Simulation summary

crystal  space group  method  remark  result
Mn4Fe2GeSi  P-4m2, No. 115  DFT (LDA)  doubtful  total spin moment per formula unit 4.15 μB
Mo5Si3Te3Se7S6  Pm  r2SCAN+rVV10  -  magnetic moment 0.00 μB/formula unit
MnFeInO4  R3m, No. 160  r2SCAN+U  -  magnetic moment 0.00 μB/formula unit
(H3O)UO2(PO4)  P21/c, No. 14  r2SCAN+rVV10  -  M_tot 0.00 μB per formula unit
Pd2SI2  I41/amd, No. 141  DFT-r2SCAN  -  total spin moment 0.00 μB per formula unit
NaRuO2  C2/m, No. 12  DFT-r2SCAN  -  magnetic moment 1.0 μB per formula unit
GaHfF7  Fddd  r2SCAN+rVV10  -  magnetic moment 0.00 μB per formula unit
TiVS4  P-3m1, No. 164  HISS  another spin order may be lower  total magnetic moment per formula unit 1.00 μB